Within r2SCAN meta-GGA, Sc3MoN4 (I-43m) is found to have a Debye sound velocity of 6.19 km s⁻¹, a highest acoustic velocity v_max over all propagation directions of 9.37 km s⁻¹, a minimum sound velocity over all directions of 5.49 km s⁻¹, an acoustic impedance Z (polycrystal) of 50.5 MRayl and a minimum lattice thermal conductivity at 300 K (Cahill model) of 1.57 W/(m·K).